First-principles data

r2SCAN gives beta-Li3AsO4 (at 600 K) a lattice thermal conductivity of 6.8 W/(m K), an isotopically pure lattice thermal conductivity of 6.9 W/(m K), a lattice thermal conductivity in 100 nm grains of 5.3 W/(m K), a lattice thermal diffusivity of 1.9 mm²/s, an isochoric heat capacity of 3.60 MJ/(m³ K) and a heat capacity weighted anharmonic linewidth percent of frequency of 3.1.

r2SCAN predicts that Sm4N2S3 in C2/m (at 600 K) has a lattice thermal conductivity of 3.4 W/(m K), an isotopically pure lattice thermal conductivity of 3.5 W/(m K), a lattice thermal conductivity in 100 nm grains of 2.5 W/(m K), a lattice thermal diffusivity of 2.0 mm²/s, an isochoric heat capacity of 1.75 MJ/(m³ K) and a heat capacity weighted anharmonic linewidth percent of frequency of 2.5.